Simulation summary

| Formula | Symmetry | Theory | Result |
|---|---|---|---|
| Cu₃TeS₃F | R3m | r²SCAN | cell volume V (hexagonal axes, 24 atoms) 443.1 Å³; volume per atom 18.46 Å³ |
| PtHfS₂Se₂ | P2/m | optB88-vdW | cell volume V (Z = 1) 136.7 Å³ |
| NiPd₄Ru₄ | I4/mmm | GGA-PBEsol | cell volume V 245.7 Å³; number of atoms in the cell 18; volume per atom 13.65 Å³ |
| Sc₂MgSi₂ | P4mm | GGA-PBE | cell volume V 130.6 Å³; number of atoms in the cell 5 |
| Au3AlGa2S3Se3 | Cm | r²SCAN+D3(BJ) | cell volume V 534.0 Å³; number of formula units Z 2 |
| CrScS₃ | R3c | r²SCAN+rVV10 | cell volume V (hexagonal axes, 30 atoms) 566.4 Å³ |
| NaAgTe | P63/mmc | LAK | cell volume V 169.8 Å³; number of atoms in the cell 6; volume per atom 28.30 Å³ |
| MoV₃C₄ | Imma | GFN1-xTB (tight binding) | cell volume V (Z = 4) 286.5 Å³; volume per atom 8.954 Å³ |
| Ni2CuCdN | P4/mmm | r²SCAN | cell volume V 57.25 Å³; number of formula units Z 1; volume per atom 11.45 Å³ |
| BiTi₃N | Pm3̄m | r²SCAN | cell volume V (5 atoms) 76.85 Å³; volume per atom 15.37 Å³ |
| Ni₆SiTe₂ | I4mm | r²SCAN | cell volume V (Z = 2) 253.8 Å³ |
| VAuAg₂Te₄ | P4̄2m | DFT-LDA | cell volume V (Z = 1) 229.7 Å³ |